Simulation summary

Within PET-OMat-S (machine-learned potential), Cr5Mo3 in P4/mmm is found to have a bulk modulus K of 228 GPa.